Calculated properties

With rVV10, we obtain for Ta4AlC3 MAX phase a formation energy of -0.43 eV/atom.
Calculations on Ba2BiTaO6 in Pmm2 (-3% strain along the [010] axis, no transverse cell relaxation) with GGA-PBEsol yield a mean distance to the nearest neighbour of 2.122 Å, a shortest distance from Bi to its first shell of neighbours of 2.204 Å and a longest distance from Bi to its first shell of neighbours of 2.359 Å.
Calculations on VCrMn in I4mm with r2SCAN with spin–orbit coupling yield an orbital moments (spins along c, V) of -0.019 μB and an orbital moments (spins along a, V) of -0.020 μB.
With r²SCAN, we obtain for Zr2Pt9In in P4/mmm a nearest neighbours (Zr–Pt) of 2.80 Å, a nearest neighbours (Pt–Pt) of 2.82 Å and a nearest neighbours (Pt–In) of 2.84 Å.
With r²SCAN, we obtain for SnTi3CGe3 in P3m1 a lowest optical phonon at the zone centre (negative if imaginary) of -92.01 cm⁻¹.
With r2SCAN+rVV10, we obtain for NaLiGe2Cl6 in R3 an electron mass (in the ab plane) of 1.4 m_e and an electron mass (along c) of 1.1 m_e.
Calculations on the (10-1) surface of BiScS3 in P21/m (ending in S over ScS) with r2SCAN+rVV10 yield a surface energy of 0.45 J/m2.
With r²SCAN, we obtain for Mg2CuAu4In in R-3m a reflectance (450 nm) of 76 %, a reflectance (550 nm) of 79 %, a reflectance (633 nm) of 73 % and a reflectance (650 nm) of 73 %.
With r2SCAN with HSE06 band edges, we obtain for the Mn_Sc defect in cubic scandium oxide in Ia-3 (on the 24d position, fractional coordinates 0.29, 0, 0.25) a unpaired electrons (charge +2) of 2, a unpaired electrons (charge +1) of 3, a unpaired electrons (charge 0) of 4, a unpaired electrons (charge -1) of 5 and a unpaired electrons (charge -2) of 4.
Calculations on LiTlSrF6 in P312 with r²SCAN yield an energy above hull of 60 meV/atom, a cohesive energy of 4.18 eV/atom, a density of 5.05 g/cm³ and a formation energy with spin-orbit coupling of -2.969 eV/atom.
Calculations on Mo and Se on each other's sites in 2H-MoSe2 in P63/mmc (charge: 0) with r2SCAN+rVV10 (remark: ends as another defect, in which an exchanged atom lies far from the site that it was given) yield an energy to exchange two nearby atoms of 7.86 eV.
With HSE06, we obtain for N on Se's site in Ag2GaAlSe4 in I-4 a transition level above valence band (0/-1) of 0.18 eV and a transition level below conduction band (0/-1) of 1.71 eV.
With r²SCAN, we obtain for a (041) slab of Fe2CoPt5 in Pbam (remark: on (041), C next to Pt, O to Co and Fe) a barrier to splitting adsorbed CO2 in r2SCAN of 0.34 eV.
With r2SCAN with spin–orbit coupling, we obtain for AgNbO(SeO3)2 in Cmcm (remark: The holes are so heavy that they may hop rather than move in bands, which the calculation assumes) a undoped Seebeck coefficient (a, 900 K) of -572 μV/K, a undoped Seebeck coefficient (b, 900 K) of 274 μV/K and a undoped Seebeck coefficient (c, 900 K) of -976 μV/K.
With r²SCAN, we obtain for Ni8Pt3Ga in Cm a states at the Fermi level per eV per atom of its element (Ni 3d) of 0.94, a states at the Fermi level per eV per atom of its element (Pt 5d) of 0.43, a states at the Fermi level per eV per atom of its element (Ga 4s) of 0.058 and a states at the Fermi level per eV per atom of its element (Ga 4p) of 0.18.
With LDA, we obtain for TiVGe in P4/nmm (applied [001]–[110] shear of +1.2%) a density of states within about 0.2 eV of the Fermi level of 0.565 states/eV per atom.